First-principles data

tetragonal Ga₂SiSe (I4̄2d, #122)
functional: AFQMC on cohesion (with the RPA's size correction)
atomisation energy per atom calculated with AFQMC: 3.612 eV per atom
correlation fraction of the cohesive energy (E_coh^corr/E_coh): 42 %

orthorhombic SiSe (Pnma, #62)
functional: AFQMC on cohesion (with the RPA's size correction)
atomisation energy per atom calculated with AFQMC: 3.687 eV per atom
correlation fraction of the cohesive energy (E_coh^corr/E_coh): 55 %